At the r2SCAN level, TiTaPt2 (P4/mmm) shows a Bader volume averaged over Ti sites of 9.6 Å³, a Bader volume averaged over Ta sites of 14.0 Å³ and a Bader volume averaged over Pt sites of 19.5 Å³.
At the r2SCAN level, BaMg$_{3}$Zn (P2$_{1}$/m, monoclinic) shows a number of 5p electrons per barium atom in filled states of 6.0, a barium 5p band centre (filled states only, Fermi level at zero) of -13.91 eV, a number of 3d electrons per zinc atom in filled states of 10 and a zinc 3d band centre (filled states only, Fermi level at zero) of -7.44 eV.